Q: What does r²SCAN+rVV10 give for NbS3-HP (space group No. 11) (absolute temperature 300 K)?
A: The median velocity of phonons carrying heat along the best-conducting direction is 2.5 km/s and the median τ_ph (heat carriers, highest-κ direction) is 10 ps.

Task: estimate the r²SCAN result for tetragonal La2RhCuAs2O2 (space group No. 115) (absolute temperature 300 K).
Answer: median velocity of phonons carrying heat along the best-conducting direction 1.7 km/s and median τ_ph (heat carriers, highest-κ direction) 1.8 ps

Task: estimate the r²SCAN result for orthorhombic Pt2AlCrO8 (space group No. 71) (absolute temperature 600 K).
Answer: median velocity of phonons carrying heat along the best-conducting direction 3.3 km/s and median τ_ph (heat carriers, highest-κ direction) 8.6 ps

Q: What does r²SCAN+rVV10 give for triclinic CuPt2F12 (space group No. 2) (absolute temperature 300 K)?
A: The median velocity of phonons carrying heat along the best-conducting direction is 1.6 km/s and the median τ_ph (heat carriers, highest-κ direction) is 9.5 ps.

Task: estimate the r²SCAN+rVV10 result for orthorhombic CsErZnTe3 (space group No. 63) (absolute temperature 300 K).
Answer: median group velocity v_g of the heat carriers in the most thermally resistive direction 0.72 km/s and median lifetime of phonons carrying heat along the worst-conducting direction 15 ps

Q: What does r²SCAN+rVV10 give for orthorhombic GeS (space group No. 62) (absolute temperature 600 K)?
A: The median group velocity v_g of the heat carriers in the most thermally resistive direction is 1.5 km/s and the median lifetime of phonons carrying heat along the worst-conducting direction is 11 ps.